{"formula": "KZnPuS3", "sg": "Cmcm", "xc": "r²SCAN+rVV10", "occupation n_3p per K atom": 6.0, "band center ε_3p − E_VBM of occupied K states [eV]": -14.31, "occupation n_3d per Zn atom": 10, "band center ε_3d − E_VBM of occupied Zn states [eV]": -7.61, "occupation n_6d per Pu atom": 2.1, "occupation n_5f per Pu atom": 5.3}